Computed values

Zn₄TaNbN₆ (C2, monoclinic) was studied in vdW-DF3-opt1, where its cell volume V equals 295.3 Å³ and its number of formula units Z equals 2.
KNbO₃ (potassium metaniobate) (Pm3̄m, cubic) was studied in r²SCAN, where its volume of the unit cell equals 63.85 Å³ and its number of atoms in the cell equals 5.
Within PBE0, NaBa31O31Br (I4mm) is found to have a unit cell volume of 2739 Å³, a number of atoms in the cell of 128 and a volume per atom of 21.40 Å³.
Within r²SCAN, Ag2PS3 (P212121) is found to have a unit cell volume (48 atoms) of 989.3 Å³.
AgCo4GaSe8 (F-43m) was studied in r²SCAN, where its unit-cell volume equals 1065 Å³ and its number of atoms in the cell equals 56.
KNaHCl (R3m, rhombohedral) was studied in r²SCAN, where its conventional cell volume (hexagonal axes) equals 271.8 Å³, its number of atoms in the cell equals 12 and its volume per atom equals 22.65 Å³.
BaYAgTe3 (Cmcm) was studied in r²SCAN+rVV10, where its volume of the unit cell equals 769.2 Å³ and its number of atoms in the cell equals 24.
Within r²SCAN+rVV10, La₅As₄Se (Immm, orthorhombic) is found to have a volume of the conventional unit cell of 583.0 Å³ and a number of atoms in the cell of 20.